Calculated properties

SrLaCoH₆ (F-43m), neutral point defect V_Co, 36-atom cell, from the pure elements by r²SCAN-L (remark: doubtful: it includes the strain energy of another functional's geometry) -> formation energy E_f 0.97 eV
V₃WO₄(PO₄)₄ (P2) by r²SCAN+U+rVV10 -> relative change in magnetic moment per unit volumetric strain, (dM/M)/(dV/V) 0.04, K 52.1 GPa
Ir2Rh2Zn2AlIn (P-42m) by PBEsol -> cell volume per atom 14.1 Å^3/atom
In₄NPAs₂ (Amm2) by vdW-DF (remark: doubtful: it includes the strain energy of another functional's geometry) -> formation energy -0.02 eV/atom
MnRh2Pt3 (C2/c) by r2SCAN -> 3d-projected local density of states at the Fermi level per eV per manganese atom 0.28, 4d-projected local density of states at the Fermi level per eV per rhodium atom 1.46, 5d-projected local density of states at the Fermi level per eV per platinum atom 0.89
Cd₃ZnS₄ (I-42m) by r²SCAN+rVV10 -> cell volume per atom 23.4 Å^3/atom
TiRhPdAg (Pmmm), on the lattice of ZrRhPdAg by PET-MAD-S 1.6 (machine-learned potential) -> lowest optical-branch frequency at the BZ center (negative for an imaginary mode) -66.78 cm⁻¹
Pt₄NiAg (P4/mmm), spins alternating (110) planes by optB86b-vdW+SOC (remark: doubtful: it includes the strain energy of another functional's geometry) -> energy with respect to the ferromagnetically initialized state 29.46 meV per Ni atom